Computed values

Crystal; Symmetry; Method; La-5d N(EF) per eV per La atom; La-4f N(EF) per eV per La atom; Ru-4d N(EF) per eV per Ru atom; C-2p N(EF) per eV per C atom
La11Ru3C18; R-3; r2SCAN; 0.55; 0.11; 0.31; 0.11